First-principles data

Formula	Space group	Functional	Energy released on reaction with solid S (RPA) [eV per S atom]
orthorhombic dicobalt nitride	Pnnm	the RPA on a reaction (on r2SCAN's orbitals)	1.19